Simulation summary

| Compound | Space group | Theory | Result |
|---|---|---|---|
| MgMn3Au2Te12 | No. 4 | r2SCAN | cell volume 1014 Å³; number of atoms in the cell 36; volume per atom 28.17 Å³ |
| CeMoN3 | No. 62 | r2SCAN | unit cell volume 241.4 Å³; number of atoms in the cell 20 |
| Fe2MoO6 | C2/c | r2SCAN+U | conventional cell volume (Z = 4) 474.5 Å³ |
| YTaBi2O8 | Cmm2 | PBEsol | unit cell volume 338.3 Å³; number of formula units Z 2 |
| Ba3PI3 | No. 160 | r2SCAN+rVV10 | unit cell volume (hexagonal axes, 21 atoms) 936.2 Å³; volume per atom 44.58 Å³ |
| HgCdSO3F4 | No. 4 | HSE06+D3 | cell volume (Z = 4) 535.2 Å³; volume per atom 13.38 Å³ |
| Sc4CS2 | No. 166 | r2SCAN | unit-cell volume (hexagonal axes) 368.6 Å³; number of atoms in the cell 21; volume per atom 17.55 Å³ |
| Nd4Cu(TeO3)5Cl3 | C2 | r2SCAN | unit cell volume 1912 Å³; number of formula units Z 4 |
| Ba2Au7Ga2 | C2/m | r2SCAN | volume of the conventional unit cell (Z = 2) 541.6 Å³; volume per atom 24.62 Å³ |
| ScInAl2N4 | P3m1 | MACE-MPA-0+D3(BJ) (machine-learned potential) | volume of the conventional unit cell 100.4 Å³; number of atoms in the cell 8 |
| VMo4AlC4 | No. 156 | r2SCAN | cell volume V (10 atoms) 112.6 Å³; volume per atom 11.26 Å³ |
| Ge3Si | No. 160 | GFN1-xTB (tight binding) | unit cell volume (hexagonal axes) 284.8 Å³; number of formula units Z 3 |
| Hf2N2Te | No. 15 | r2SCAN | unit-cell volume 375.4 Å³; number of formula units Z 4 |
| NaAlS2 | No. 122 | PBEsol | unit cell volume (Z = 4) 356.1 Å³ |
| LuZnF5 | I-4m2 | HSE06 | cell volume V 244.2 Å³; number of atoms in the cell 14 |
| Ge7Si6C | R3m | PBEsol | unit cell volume (hexagonal axes) 834.3 Å³; number of atoms in the cell 42 |